DFT-r2SCAN gives Pt<sub>5</sub>Pb [Cmmm] a unit cell volume (12 atoms) of 198.3 Å³ and a volume per atom of 16.52 Å³.
PBE+U predicts that K<sub>2</sub>MgMnF<sub>6</sub> [P4/mmm] has a conventional cell volume (10 atoms) of 144.0 Å³.
r2SCAN+rVV10 predicts that Li<sub>2</sub>Sr<sub>2</sub>Nb<sub>3</sub>O<sub>10</sub> [I4/mmm] has a cell volume (34 atoms) of 409.7 Å³ and a volume per atom of 12.05 Å³.
PET-OMat-S (machine-learned potential) gives Na<sub>4</sub>ClF<sub>3</sub> [Pm-3m] a volume of the unit cell (Z = 1) of 128.6 Å³ and a volume per atom of 16.07 Å³.